Within AM05, a neutral F monovacancy in trigonal CsNaPbF6 (P312, No. 149) (27-atom cell, from the pure elements) (remark: doubtful: it includes the strain energy of another functional's geometry) is found to have a defect formation energy of 2.79 eV. Within GW (G₀W₀@r2SCAN), rhombohedral BaCa2(AsO4)2 (R-3, No. 148) is found to have a calculated band gap of 7.06 eV. hexagonal Y6MnSn2 (P-62m, No. 189) was studied in r2SCAN meta-GGA (remark: metallic, and in good metals electrons carry most of the heat), where its bulk over shear modulus equals 1.58, its longitudinal sound speed equals 4.43 km/s, its transverse sound speed equals 2.60 km/s, its mean sound speed equals 2.88 km/s, its Debye temperature equals 280 K and its minimum lattice thermal conductivity equals 0.57 W/(m K). Within MACE-MPA-0 (machine-learned potential), orthorhombic YGe3 (Cmcm, No. 63) is found to have a lowest optical phonon at the zone centre (negative if imaginary) of 14.57 cm⁻¹. hexagonal HoCo3B2 (P6/mmm, No. 191) was studied in r2SCAN meta-GGA (remark: metallic, and in good metals electrons carry most of the heat), where its electronic thermal conductivity by Wiedemann Franz at 300 K equals 44 W/(m K), its bulk over shear modulus equals 1.50, its longitudinal sound speed equals 6.51 km/s, its transverse sound speed equals 3.87 km/s, its mean sound speed equals 4.29 km/s, its Debye temperature equals 580 K and its minimum lattice thermal conductivity equals 1.6 W/(m K). orthorhombic TaNbSi (Fmmm, No. 69) was studied in MS1, where its energy of formation equals -0.49 eV per atom. Within r2SCAN meta-GGA, cubic Tm3InN (Pm-3m, No. 221) is found to have a wavelength (dip in reflectance) of 440 nm and a reflectance (dip in reflectance) of 46 %. amorphous Ge38S53.3Te8.7 was studied in r2SCAN+D3 (remark: a learned potential made the glass), where its formation energy equals -0.216 eV/atom. hexagonal Sc2CrRu3 (P63/mmc, No. 194) was studied in r2SCAN meta-GGA, where its nearest neighbours (Ru–Ru) equals 2.53 Å, its nearest neighbours (Cr–Ru) equals 2.56 Å and its nearest neighbours (Sc–Ru) equals 2.96 Å. Within r2SCAN meta-GGA, trigonal Ni2PtAl3 (P-3m1, No. 164) is found to have a states at Fermi level with spin-orbit coupling of 0.38 per eV per atom and a cohesive energy with spin-orbit coupling of 4.95 eV/atom. Within r2SCAN+rVV10, orthorhombic Rb2NaAlAs2 (Ibam, No. 72) (at 300 K) is found to have a median speed (heat carriers along the best direction) of 1.6 km/s and a median lifetime (heat carriers along the best direction) of 9.8 ps. monoclinic AgAs2O6 (C2/m, No. 12) was studied in r2SCAN meta-GGA, where its volume equals 11.0 Å³ per atom. monoclinic Sn2Nb2O7 (C2/m, No. 12) was studied in HSE06 hybrid DFT, where its electronic permittivity equals 5.39, its refractive index equals 2.32, its birefringence equals 0.100, its reflectance below the gap equals 0.158 and its electronic polarisability equals 22.3 Å³ per formula unit. Within r2SCAN+rVV10, Y6SiP2Te3 (C2/m) is found to have a calculated band gap of 0.00 eV. Within r2SCAN+DMFT at 600 K with a fixed double counting, paramagnetic, Cr3AlB4 (Pmmm) is found to have a paramagnet's gap by DMFT of 0.0 eV, a mass enhancement by DMFT of 1.30, an electronic heat capacity coefficient γ by DMFT, per formula unit of 12.0 mJ/(mol K²), a largest instantaneous local moment along one axis by DMFT of 1.88 μB and a paramagnet's largest lasting local moment along one axis by DMFT of 0.30 μB. Within GGA-PBEsol, tetragonal As2O2Se (I4/mmm, No. 139) is found to have a lowest optical phonon at the zone centre (negative if imaginary) of -184.7 cm⁻¹.